Computed values

1. ordered Ba2.5Ca0.5Mg2 (No. 123): r2SCAN width of hyperbolic range 0.00 eV, mean interband ε2 from 800 to 2500 nm 25
2. SrPtCd (No. 62): r2SCAN width of hyperbolic range 0.00 eV, mean interband ε2 from 800 to 2500 nm 28
3. Y3Pd3Ag2 (P63/mcm): r2SCAN width of hyperbolic range 0.00 eV, mean interband ε2 from 800 to 2500 nm 45
4. YPt2Sn (No. 63): r2SCAN width of hyperbolic range 0.00 eV, mean interband ε2 from 800 to 2500 nm 32
5. Y2MgPd4Ga3 (P-4m2): r2SCAN width of hyperbolic range 0.00 eV, mean interband ε2 from 800 to 2500 nm 37
6. SrAu9Sn2 (No. 166): r2SCAN width of hyperbolic range 0.00 eV, mean interband ε2 from 800 to 2500 nm 50
7. ScCu6Ga4 (No. 187): r2SCAN width of hyperbolic range 0.00 eV, mean interband ε2 from 800 to 2500 nm 43
8. SrMgCu2 (Pmmn): r2SCAN width of hyperbolic range 0.00 eV, mean interband ε2 from 800 to 2500 nm 25